Computed values

hexagonal InGaO3 [P6_3/mmc, hexagonal], substitutional nickel on the indium site, site fraction 1/6 by HSE12s → total magnetization of the cell 1 Bohr magnetons, maximum local spin moment 1.270 Bohr magnetons
In2(C2O4)(SeO3)2·4H2O [P-1], holes by r2SCAN + SOC → maximum power factor divided by relaxation time at 300 K 9.2 ×10¹⁰ W/(m K² s), maximum power factor divided by relaxation time at 600 K 14 ×10¹⁰ W/(m K² s), maximum power factor divided by relaxation time at 900 K 15 ×10¹⁰ W/(m K² s)